Simulation summary

We ran r2SCAN meta-GGA on Ru₃CoYB₄ in #11 and found that its conventional cell volume is 199.3 Å³, its number of atoms in the cell is 18 and its volume per atom is 11.07 Å³.

We ran r2SCAN meta-GGA on B₂C₂N in #141 and found that its conventional cell volume (20 atoms) is 122.4 Å³.

We ran GGA-PBEsol on Cd₂PdY₃ in #164 and found that its unit cell volume is 140.6 Å³ and its number of formula units Z is 1.

When SiAsH6F in R3m is calculated with HSE06+D3, the cell volume V (hexagonal axes, 27 atoms) is 409.2 Å³.

When LiSb2Te2 in Cm is calculated with r2SCAN+rVV10, the cell volume V is 592.8 Å³, the number of formula units Z is 4 and the volume per atom is 29.64 Å³.

We ran SevenNet-l3i5 (machine-learned potential) on Co₄MoHf in #216 and found that its unit cell volume (Z = 4) is 307.3 Å³.

We ran r2SCAN meta-GGA on Bi₂CuPt₇Sb₂ in #139 and found that its cell volume V is 494.9 Å³, its number of formula units Z is 2 and its volume per atom is 20.62 Å³.

We ran DFT-LDA on ZrHfS₄ in #164 and found that its conventional cell volume is 125.1 Å³ and its number of formula units Z is 1.

When Ga2TeS in P63mc is calculated with HSE06+D3, the cell volume is 211.1 Å³ and the number of atoms in the cell is 8.

When AlNd₄Se₃ in #139 is calculated with r2SCAN+rVV10, the conventional cell volume is 434.9 Å³ and the number of atoms in the cell is 16.

When Zn₂Sr₃Ba₃ in #71 is calculated with r2SCAN meta-GGA, the volume of the unit cell is 725.1 Å³ and the number of formula units Z is 2.

When Sr₂CoB₂O₆ in #12 is calculated with r2SCAN meta-GGA, the cell volume V (Z = 2) is 250.8 Å³.